{"compound": "GdSI", "space_group": "No. 59", "method": "HSE06", "calculated Eg (1L) [eV]": 3.78}
{"compound": "Co2NbSe3", "space_group": "No. 11", "method": "HSE06", "calculated Eg (1L) [eV]": 0.37}
{"compound": "UOIBr", "space_group": "No. 7", "method": "HSE06", "calculated Eg (1L) [eV]": 1.92}
{"compound": "Tl2CN2", "space_group": "P-1", "method": "HSE06", "calculated Eg (1L) [eV]": 2.75}
{"compound": "Bi2Se2S", "space_group": "No. 160", "method": "HSE06", "calculated Eg (1L) [eV]": 1.58}
{"compound": "SiTe2 (silicon ditelluride)", "space_group": "No. 14", "method": "HSE06", "calculated Eg (1L) [eV]": 2.16}
{"compound": "V2P4S13", "space_group": "P-1", "method": "HSE06", "calculated Eg (1L) [eV]": 2.44}
{"compound": "Pb2TeBr2", "space_group": "No. 164", "method": "HSE06", "calculated Eg (1L) [eV]": 2.41}